Computed values

Q: What does r2SCAN+rVV10 give for Tl2MnTe2 (space group Ibam)?
A: The E_form is -0.42 eV/atom.

Q: What does r2SCAN give for LiInTe2 (space group P-3m1)?
A: The E_form is -0.67 eV/atom.